NiGeO2 (P1, no. 1) was studied in DFT (PBEsol), where its cell volume equals 90.78 Å³ and its number of atoms in the cell equals 8.

Within DFT (r2SCAN), LaCu2BiO2Te2 (P4mm, no. 99) is found to have a cell volume of 160.4 Å³, a number of formula units Z of 1 and a volume per atom of 20.05 Å³.

Within revPBE, SrCuOS (Pmmm) is found to have a cell volume (Z = 1) of 76.55 Å³ and a volume per atom of 19.14 Å³.

Rb2CuRhBr6 (Fm-3m, no. 225) was studied in HSEsol, where its cell volume equals 1068 Å³ and its number of atoms in the cell equals 40.

Sc4Ag2MgAl (R-3m, no. 166) was studied in DFT (r2SCAN), where its cell volume (hexagonal axes) equals 496.8 Å³ and its number of formula units Z equals 3.

Within DFT (PBEsol), Sr2ZnS3 (Pnma, no. 62) is found to have a cell volume of 546.5 Å³ and a number of formula units Z of 4.

CaCN2 (R-3m, no. 166) was studied in WC, where its cell volume (hexagonal axes) equals 171.1 Å³, its number of formula units Z equals 3 and its volume per atom equals 14.26 Å³.

Within DFT (r2SCAN), InGaAl4P6 (P3m1, no. 156) is found to have a cell volume of 255.9 Å³, a number of formula units Z of 1 and a volume per atom of 21.32 Å³.

Within rigid-ion Morse (force field), BaGeO3 (P212121) is found to have a cell volume of 352.3 Å³ and a number of formula units Z of 4.

Within GFN1-xTB (tight binding), Nb3ReS8 (R3m, no. 160) is found to have a cell volume (hexagonal axes, Z = 3) of 558.7 Å³.

Within PET-MAD-S 1.6 (machine-learned potential), In2Ga2AlAs5 (Imm2, no. 44) is found to have a cell volume of 500.1 Å³ and a number of formula units Z of 2.

BeZn3Se4 (R3m, no. 160) was studied in hybrid DFT (HSE06), where its cell volume (hexagonal axes) equals 519.1 Å³ and its number of formula units Z equals 3.

Within DFT (r2SCAN), LiBaN (P42/mmc) is found to have a cell volume of 123.5 Å³ and a number of atoms in the cell of 6.

Cd2Al (Cmmm) was studied in hybrid DFT (HSE06), where its cell volume (Z = 4) equals 248.1 Å³.

PbMn2F8 (I-42m, no. 121) was studied in r2SCAN+U, where its cell volume equals 296.8 Å³, its number of atoms in the cell equals 22 and its volume per atom equals 13.49 Å³.

Within DFT (r2SCAN), La2Cu(SeO3)4 (P21/c) is found to have a cell volume of 599.3 Å³ and a number of formula units Z of 2.